Calculated properties

r2SCAN+rVV10 run on La8CSe4S3 (R-3m) finished: unscreened Drude plasma frequency ħω_p = 2.65 eV, unscreened plasma energy (minimum over polarisation directions) = 2.54 eV, energy of the lowest plasmon mode = 11.68 eV, plasmonic figure of merit −ε′/ε″ at 633 nm = 0.13, solar-weighted absorptance of an optically thick sample = 53 %, daylight transmission at 10 nm thickness = 76 %
DFT-r2SCAN run on hexagonal Zr4AuC2S (P-6m2, #187) finished: unscreened Drude plasma frequency ħω_p = 3.18 eV, unscreened plasma energy (minimum over polarisation directions) = 2.17 eV, energy of the lowest plasmon mode = 17.21 eV, plasmonic figure of merit −ε′/ε″ at 633 nm = 0.05, solar-weighted absorptance of an optically thick sample = 48 %, daylight transmission at 10 nm thickness = 38 %
DFT-r2SCAN run on hexagonal CaNi2Zn9 intermetallic (P6/mmm, #191) finished: unscreened Drude plasma frequency ħω_p = 5.21 eV, unscreened plasma energy (minimum over polarisation directions) = 5.12 eV, energy of the lowest plasmon mode = 12.22 eV, plasmonic figure of merit −ε′/ε″ at 633 nm = 0.03, solar-weighted absorptance of an optically thick sample = 33 %, daylight transmission at 10 nm thickness = 17 %
DFT-r2SCAN run on orthorhombic Sr3Rh2Ga9 intermetallic (Immm, #71) finished: unscreened Drude plasma frequency ħω_p = 3.36 eV, unscreened plasma energy (minimum over polarisation directions) = 2.37 eV, energy of the lowest plasmon mode = 13.19 eV, plasmonic figure of merit −ε′/ε″ at 633 nm = 0.10, solar-weighted absorptance of an optically thick sample = 42 %, daylight transmission at 10 nm thickness = 25 %
r2SCAN+rVV10 run on monoclinic potassium mercury fluoride (KHg2F6) (C2/m, #12) finished: unscreened Drude plasma frequency ħω_p = 2.13 eV, unscreened plasma energy (minimum over polarisation directions) = 0.11 eV, energy of the lowest plasmon mode = 2.28 eV, interband threshold energy E_ib = 4.09 eV, spectral width of the transmission window above the plasmon = 1.81 eV, solar-weighted absorptance of an optically thick sample = 76 %
DFT-r2SCAN run on orthorhombic Zr3As2P (Immm, #71) finished: unscreened Drude plasma frequency ħω_p = 4.92 eV, unscreened plasma energy (minimum over polarisation directions) = 3.29 eV, energy of the lowest plasmon mode = 18.62 eV, solar-weighted absorptance of an optically thick sample = 45 %, daylight transmission at 10 nm thickness = 35 %, width of the energy range where the principal components of Re ε differ in sign = 0.00 eV
DFT-r2SCAN run on orthorhombic La4Pt3Cu intermetallic (Pmm2, #25) finished: unscreened Drude plasma frequency ħω_p = 4.56 eV, unscreened plasma energy (minimum over polarisation directions) = 3.76 eV, energy of the lowest plasmon mode = 11.23 eV, solar-weighted absorptance of an optically thick sample = 44 %, daylight transmission at 10 nm thickness = 36 %, width of the energy range where the principal components of Re ε differ in sign = 0.00 eV
DFT-r2SCAN run on monoclinic Hf6As2S (C2/m, #12) finished: unscreened Drude plasma frequency ħω_p = 3.02 eV, unscreened plasma energy (minimum over polarisation directions) = 2.82 eV, energy of the lowest plasmon mode = 19.55 eV, solar-weighted absorptance of an optically thick sample = 46 %, daylight transmission at 10 nm thickness = 24 %, width of the energy range where the principal components of Re ε differ in sign = 0.00 eV
DFT-r2SCAN run on Y2CuZn5 (Cmcm) finished: unscreened Drude plasma frequency ħω_p = 3.85 eV, unscreened plasma energy (minimum over polarisation directions) = 2.75 eV, energy of the lowest plasmon mode = 12.83 eV, plasmonic figure of merit −ε′/ε″ at 633 nm = 0.99, solar-weighted absorptance of an optically thick sample = 31 %, daylight transmission at 10 nm thickness = 37 %
DFT-r2SCAN run on tetragonal Sc3Pd12Sn intermetallic (P4/mmm, #123) finished: unscreened Drude plasma frequency ħω_p = 3.57 eV, unscreened plasma energy (minimum over polarisation directions) = 3.08 eV, energy of the lowest plasmon mode = 8.96 eV, solar-weighted absorptance of an optically thick sample = 43 %, daylight transmission at 10 nm thickness = 13 %, width of the energy range where the principal components of Re ε differ in sign = 0.00 eV
r2SCAN+rVV10 run on monoclinic hafnium telluride (Hf3Te4) (C2/m, #12) finished: unscreened Drude plasma frequency ħω_p = 2.31 eV, unscreened plasma energy (minimum over polarisation directions) = 1.59 eV, energy of the lowest plasmon mode = 18.44 eV, solar-weighted absorptance of an optically thick sample = 58 %, daylight transmission at 10 nm thickness = 48 %, width of the energy range where the principal components of Re ε differ in sign = 0.00 eV
DFT-r2SCAN run on cubic ScZrAgIn intermetallic (F-43m, #216) finished: unscreened Drude plasma frequency ħω_p = 2.55 eV, energy of the lowest plasmon mode = 12.73 eV, solar-weighted absorptance of an optically thick sample = 47 %, daylight transmission at 10 nm thickness = 31 %, mean ε2 over 800–2500 nm (interband only, no Drude term) = 37
DFT-r2SCAN run on Li3Pt2In3 (R3m) finished: unscreened Drude plasma frequency ħω_p = 6.63 eV, unscreened plasma energy (minimum over polarisation directions) = 6.24 eV, energy of the lowest plasmon mode = 12.70 eV, plasmonic figure of merit −ε′/ε″ at 633 nm = 2.6, solar-weighted absorptance of an optically thick sample = 26 %, daylight transmission at 10 nm thickness = 59 %
DFT-r2SCAN run on orthorhombic Y3Sc2Cu3 intermetallic (Immm, #71) finished: unscreened Drude plasma frequency ħω_p = 3.41 eV, unscreened plasma energy (minimum over polarisation directions) = 2.64 eV, energy of the lowest plasmon mode = 12.19 eV, plasmonic figure of merit −ε′/ε″ at 633 nm = 0.35, solar-weighted absorptance of an optically thick sample = 41 %, daylight transmission at 10 nm thickness = 39 %
DFT-r2SCAN run on cubic nickel rhodium selenide (NiRh5Se8) (F-43m, #216) finished: unscreened Drude plasma frequency ħω_p = 2.32 eV, energy of the lowest plasmon mode = 20.33 eV, solar-weighted absorptance of an optically thick sample = 50 %, daylight transmission at 10 nm thickness = 26 %, mean ε2 over 800–2500 nm (interband only, no Drude term) = 20
DFT-r2SCAN run on orthorhombic La2AgAu3 intermetallic (Fmmm, #69) finished: unscreened Drude plasma frequency ħω_p = 4.49 eV, unscreened plasma energy (minimum over polarisation directions) = 3.74 eV, energy of the lowest plasmon mode = 11.06 eV, plasmonic figure of merit −ε′/ε″ at 633 nm = 1.0, solar-weighted absorptance of an optically thick sample = 36 %, daylight transmission at 10 nm thickness = 44 %
r2SCAN+rVV10 run on rhombohedral titanium tantalum selenide (Ti3TaSe8) (R-3m, #166) finished: unscreened Drude plasma frequency ħω_p = 2.78 eV, unscreened plasma energy (minimum over polarisation directions) = 1.10 eV, energy of the lowest plasmon mode = 19.79 eV, plasmonic figure of merit −ε′/ε″ at 633 nm = 0.03, solar-weighted absorptance of an optically thick sample = 60 %, daylight transmission at 10 nm thickness = 61 %
r2SCAN+rVV10 run on tetragonal scandium hafnium antimonide (Sc2HfSb3) (I4/mmm, #139) finished: unscreened Drude plasma frequency ħω_p = 3.98 eV, energy of the lowest plasmon mode = 16.47 eV, solar-weighted absorptance of an optically thick sample = 55 %, daylight transmission at 10 nm thickness = 30 %, width of the energy range where the principal components of Re ε differ in sign = 0.00 eV, mean ε2 over 800–2500 nm (interband only, no Drude term) = 11
DFT-r2SCAN run on tetragonal Ti4VCo5 intermetallic (P4/mmm, #123) finished: unscreened Drude plasma frequency ħω_p = 3.89 eV, unscreened plasma energy (minimum over polarisation directions) = 3.52 eV, energy of the lowest plasmon mode = 15.93 eV, solar-weighted absorptance of an optically thick sample = 48 %, daylight transmission at 10 nm thickness = 19 %, width of the energy range where the principal components of Re ε differ in sign = 0.00 eV
DFT-r2SCAN run on orthorhombic scandium zinc germanide (ScZn2Ge2) (Cmcm, #63) finished: unscreened Drude plasma frequency ħω_p = 5.12 eV, unscreened plasma energy (minimum over polarisation directions) = 4.13 eV, energy of the lowest plasmon mode = 16.13 eV, plasmonic figure of merit −ε′/ε″ at 633 nm = 0.08, solar-weighted absorptance of an optically thick sample = 35 %, daylight transmission at 10 nm thickness = 14 %
DFT-r2SCAN run on hexagonal RuBe2 intermetallic (P6_3/mmc, #194) finished: unscreened Drude plasma frequency ħω_p = 4.14 eV, plasmonic figure of merit −ε′/ε″ at 633 nm = 0.24, solar-weighted absorptance of an optically thick sample = 35 %, daylight transmission at 10 nm thickness = 15 %, mean ε2 over 800–2500 nm (interband only, no Drude term) = 54
DFT-r2SCAN run on monoclinic Ca8IrSn2 intermetallic (C2/m, #12) finished: unscreened Drude plasma frequency ħω_p = 1.74 eV, unscreened plasma energy (minimum over polarisation directions) = 1.20 eV, energy of the lowest plasmon mode = 10.73 eV, solar-weighted absorptance of an optically thick sample = 52 %, daylight transmission at 10 nm thickness = 29 %, width of the energy range where the principal components of Re ε differ in sign = 0.06 eV
DFT-r2SCAN run on tetragonal Sc5MgAg4 intermetallic (P4/mmm, #123) finished: unscreened Drude plasma frequency ħω_p = 4.53 eV, unscreened plasma energy (minimum over polarisation directions) = 4.06 eV, energy of the lowest plasmon mode = 11.20 eV, plasmonic figure of merit −ε′/ε″ at 633 nm = 0.35, solar-weighted absorptance of an optically thick sample = 43 %, daylight transmission at 10 nm thickness = 44 %
DFT-r2SCAN run on rhombohedral Ca3MgAl8 intermetallic (R3m, #160) finished: unscreened Drude plasma frequency ħω_p = 5.97 eV, unscreened plasma energy (minimum over polarisation directions) = 5.77 eV, energy of the lowest plasmon mode = 13.49 eV, plasmonic figure of merit −ε′/ε″ at 633 nm = 0.46, solar-weighted absorptance of an optically thick sample = 30 %, daylight transmission at 10 nm thickness = 21 %
DFT-r2SCAN run on rhombohedral gadolinium gold aluminum germanide (GdAuAl4Ge2) (R-3m, #166) finished: unscreened Drude plasma frequency ħω_p = 3.69 eV, unscreened plasma energy (minimum over polarisation directions) = 1.83 eV, energy of the lowest plasmon mode = 15.41 eV, solar-weighted absorptance of an optically thick sample = 51 %, daylight transmission at 10 nm thickness = 21 %, width of the energy range where the principal components of Re ε differ in sign = 0.40 eV
DFT-r2SCAN run on orthorhombic Au3In2Ga intermetallic (Cmcm, #63) finished: unscreened Drude plasma frequency ħω_p = 6.88 eV, unscreened plasma energy (minimum over polarisation directions) = 6.52 eV, energy of the lowest plasmon mode = 9.68 eV, plasmonic figure of merit −ε′/ε″ at 633 nm = 0.87, solar-weighted absorptance of an optically thick sample = 22 %, daylight transmission at 10 nm thickness = 17 %
DFT-r2SCAN run on In2Ga3 (Fdd2) finished: unscreened Drude plasma frequency ħω_p = 6.47 eV, unscreened plasma energy (minimum over polarisation directions) = 5.86 eV, energy of the lowest plasmon mode = 12.36 eV, plasmonic figure of merit −ε′/ε″ at 633 nm = 1.5, solar-weighted absorptance of an optically thick sample = 15 %, daylight transmission at 10 nm thickness = 10 %
DFT-r2SCAN run on Sc4Ni2RhGa (R-3m) finished: unscreened Drude plasma frequency ħω_p = 2.89 eV, energy of the lowest plasmon mode = 13.54 eV, solar-weighted absorptance of an optically thick sample = 43 %, daylight transmission at 10 nm thickness = 40 %, width of the energy range where the principal components of Re ε differ in sign = 0.00 eV, mean ε2 over 800–2500 nm (interband only, no Drude term) = 37
DFT-r2SCAN run on LaY2Sc2 (P4/mbm) finished: unscreened Drude plasma frequency ħω_p = 1.99 eV, unscreened plasma energy (minimum over polarisation directions) = 1.84 eV, energy of the lowest plasmon mode = 7.40 eV, plasmonic figure of merit −ε′/ε″ at 633 nm = 0.19, solar-weighted absorptance of an optically thick sample = 41 %, daylight transmission at 10 nm thickness = 23 %
DFT-r2SCAN run on orthorhombic TcAl6 intermetallic (Cmcm, #63) finished: unscreened Drude plasma frequency ħω_p = 3.29 eV, unscreened plasma energy (minimum over polarisation directions) = 2.52 eV, energy of the lowest plasmon mode = 18.05 eV, solar-weighted absorptance of an optically thick sample = 45 %, daylight transmission at 10 nm thickness = 15 %, width of the energy range where the principal components of Re ε differ in sign = 0.00 eV
DFT-r2SCAN run on cubic YAgAu2 intermetallic (Fm-3m, #225) finished: unscreened Drude plasma frequency ħω_p = 6.39 eV, energy of the lowest plasmon mode = 7.35 eV, plasmonic figure of merit −ε′/ε″ at 633 nm = 2.1, solar-weighted absorptance of an optically thick sample = 25 %, daylight transmission at 10 nm thickness = 48 %, mean ε2 over 800–2500 nm (interband only, no Drude term) = 38
DFT-r2SCAN run on Y6SbS5 (C2/m) finished: unscreened Drude plasma frequency ħω_p = 3.94 eV, unscreened plasma energy (minimum over polarisation directions) = 3.55 eV, energy of the lowest plasmon mode = 2.32 eV, spectral width of the transmission window above the plasmon = 0.00 eV, plasmonic figure of merit −ε′/ε″ at 633 nm = 1.3, solar-weighted absorptance of an optically thick sample = 40 %